Calculated properties

Within r2SCAN+rVV10 with HSE06 band edges, P4/nmm TmOI(001) with a Fm-3m LuS(100) overlayer (remark: this method failed a lab check: a barrier's change between two metals on one substrate; 4f levels left out) is found to have an n-type SBH of 0.11 eV and a p-type SBH of 3.91 eV.

Within r2SCAN+rVV10 with HSE06 band edges, Pnma CaTiO3(100) with a Pm-3m VIr3(110) overlayer (remark: this method failed a lab check: a barrier's change between two metals on one substrate) is found to have an n-type SBH of 0.50 eV and a p-type SBH of 3.43 eV.

Within r2SCAN+rVV10 with HSE06 band edges, Pmc21 AlInN2(010) [wurtzite (10-10)] with an Im-3m Ta(100) overlayer (remark: this method failed a lab check: a barrier's change between two metals on one substrate) is found to have an n-type SBH of 0.31 eV and a p-type SBH of 2.21 eV.

Within r2SCAN+rVV10 with HSE06 band edges, P6/mmm YbSi2(11-20) on P4/ncc Sr3SiO5(101) (remark: this method failed a lab check: a barrier's change between two metals on one substrate) is found to have an n-type SBH of 2.22 eV and a p-type SBH of 3.40 eV.

6H-SiC(000-1) covered by LaPd3 was studied in r2SCAN with HSE06 band edges (remark: this method failed its lab check), where its n-type SBH equals 2.07 eV and its p-type SBH equals 0.84 eV.

Within r2SCAN+rVV10 with HSE06 band edges, I4/mmm Ba2ZnN2(001) with a Fm-3m TiN(100) overlayer, lattice match 2 (remark: this method failed a lab check: a barrier's change between two metals on one substrate) is found to have an n-type SBH of 0.560 eV and a p-type SBH of 0.623 eV.

Within r2SCAN with HSE06 band edges, ZrSi on GaSb(001) (remark: this method failed a lab check: a barrier's change between two contacts on one III–V crystal; this method failed a lab check: a barrier's change between two nitrides or other such compounds on Si or Ge) is found to have an n-type SBH of 0.36 eV and a p-type SBH of 0.17 eV.

Sn0.7Nb0.3O2.15 on InP was studied in r2SCAN with hybrid band edges (remark: a learned potential made the glass; this method failed its lab check), where its electron barrier height equals 0.341 eV and its hole barrier height equals 2.61 eV.

Ga(010) deposited on baddeleyite-type ZrO2(001) was studied in r2SCAN+rVV10 with HSE06 band edges, where its n-type SBH equals 0.96 eV.

Pm-3m VIr3(110) on Pna21 MgSiN2(010) was studied in r2SCAN+rVV10 with HSE06 band edges (remark: this method failed a lab check: a barrier's change between two metals on one substrate), where its n-type SBH equals 2.81 eV and its p-type SBH equals 2.78 eV.

Hf0.6Y0.4O1.8 on SiGe3 was studied in r2SCAN with hybrid band edges (remark: a learned potential made the glass; this method failed its lab check), where its electron barrier height equals 2.504 eV and its hole barrier height equals 2.902 eV.

P4/nmm SrHCl(001) with a P213 CoSi(100) overlayer was studied in r2SCAN+rVV10 with HSE06 band edges (remark: this method failed a lab check: a barrier's change between two metals on one substrate), where its n-type SBH equals 2.09 eV and its p-type SBH equals 2.95 eV.

P-4m2 InGaAs2(100) [zincblende (110)] with a P63/mmc Tm(0001) overlayer was studied in r2SCAN+rVV10 with HSE06 band edges (remark: this method failed a lab check: a barrier's change between two metals on one substrate; 4f levels left out), where its n-type SBH equals -0.326 eV and its p-type SBH equals 0.885 eV.

Fm-3m LaH2(110) on P21/c La2SiO5(010) was studied in r2SCAN+rVV10 with HSE06 band edges (remark: this method failed a lab check: a barrier's change between two metals on one substrate), where its n-type SBH equals 1.47 eV and its p-type SBH equals 4.78 eV.

Within r2SCAN+rVV10 with HSE06 band edges, Pnma SrCaGe(100) with a Cmcm TiSi2(021) overlayer (remark: this method failed a lab check: a barrier's change between two metals on one substrate) is found to have an n-type SBH of 0.72 eV and a p-type SBH of 0.14 eV.

ML WSSe (Se side down)/Td-WTe2 was studied in r2SCAN+rVV10 with HSE06 band edges (remark: this method failed a lab check: a barrier's change between two contacts, against spectra), where its n-type SBH equals 1.227 eV and its p-type SBH equals 0.703 eV.

P21/c Ca3WO6(001) with a R-3m Ti8C5(0001) overlayer was studied in r2SCAN+rVV10 with HSE06 band edges (remark: this method failed a lab check: a barrier's change between two metals on one substrate), where its n-type SBH equals 0.21 eV and its p-type SBH equals 4.41 eV.

Pm-3m RuAl(100) on I4/mmm Ca4As2O(001) was studied in r2SCAN+rVV10 with HSE06 band edges (remark: this method failed a lab check: a barrier's change between two metals on one substrate), where its n-type SBH equals 0.75 eV and its p-type SBH equals 1.11 eV.

Within r2SCAN with hybrid band edges, Ti0.7Nd0.3O1.85 on GaN (remark: a learned potential made the glass; this method failed a lab check: barrier for electrons; 4f levels left out) is found to have an electron barrier height of 0.89 eV.

C2/c Ta2O5(110) with an I4/mmm La2BiO2(103) overlayer was studied in r2SCAN+rVV10 with HSE06 band edges (remark: this method failed a lab check: a barrier's change between two metals on one substrate), where its n-type SBH equals 0.71 eV and its p-type SBH equals 3.98 eV.

monolayer ZrS2 on TiN(100) was studied in r2SCAN+rVV10 with HSE06 band edges (remark: this method failed a lab check: a barrier's change between two contacts, against spectra), where its n-type SBH equals 0.288 eV and its p-type SBH equals 1.70 eV.

P63/mmc InGaO3(0001) with a R-3m As(0001) overlayer was studied in r2SCAN+rVV10 with HSE06 band edges (remark: this method failed a lab check: a barrier's change between two metals on one substrate), where its n-type SBH equals -0.29 eV and its p-type SBH equals 3.59 eV.

AlN(10-10) covered by CrB was studied in r2SCAN with HSE06 band edges (remark: this method failed its lab check), where its n-type SBH equals 2.55 eV and its p-type SBH equals 3.05 eV.

ML MoSe2/Ag(111) was studied in r2SCAN+rVV10 with HSE06 band edges (remark: this method failed a lab check: a barrier's change between two contacts, against spectra), where its n-type SBH equals 0.438 eV and its p-type SBH equals 1.37 eV.

Within r2SCAN+rVV10 with HSE06 band edges, Fm-3m CdO(100) with a P63/mmc Be(0001) overlayer (remark: this method failed a lab check: a barrier's change between two metals on one substrate) is found to have an n-type SBH of -1.14 eV and a p-type SBH of 2.02 eV.

Within r2SCAN with HSE06 band edges, Er5Si3 on Si(001), with segregated Al (remark: this method failed its lab check; 4f levels left out) is found to have an n-type SBH of 0.23 eV and a p-type SBH of 0.89 eV.

Within r2SCAN+rVV10 with HSE06 band edges, Pnma YF3(101) with a Fm-3m Rh2P(111) overlayer (remark: this method failed a lab check: a barrier's change between two metals on one substrate) is found to have an n-type SBH of 3.65 eV and a p-type SBH of 6.67 eV.

InAlAs2(001) covered by Sb was studied in r2SCAN with HSE06 band edges (remark: this method failed a lab check: a barrier's change between two contacts on one III–V crystal; this method failed a lab check: a barrier's change between two nitrides or other such compounds on Si or Ge), where its n-type SBH equals 0.38 eV and its p-type SBH equals 0.98 eV.

Si(110) covered by Ni2Si, with Sn segregation was studied in r2SCAN with HSE06 band edges (remark: this method failed its lab check), where its n-type SBH equals 0.36 eV and its p-type SBH equals 0.76 eV.

Within r2SCAN with HSE06 band edges, Ho on AlAs(110) (remark: this method failed a lab check: a barrier's change between two contacts on one III–V crystal; this method failed a lab check: a barrier's change between two nitrides or other such compounds on Si or Ge; 4f levels left out) is found to have an n-type SBH of 0.805 eV and a p-type SBH of 1.19 eV.

P21/c As2S3(010) with a P6222 NbSi2(0001) overlayer was studied in r2SCAN+rVV10 with HSE06 band edges (remark: this method failed a lab check: a barrier's change between two metals on one substrate), where its n-type SBH equals 1.45 eV and its p-type SBH equals 1.26 eV.

TiAl on InAlP2(110) was studied in r2SCAN with HSE06 band edges (remark: this method failed a lab check: a barrier's change between two contacts on one III–V crystal; this method failed a lab check: a barrier's change between two nitrides or other such compounds on Si or Ge), where its n-type SBH equals 0.75 eV and its p-type SBH equals 1.48 eV.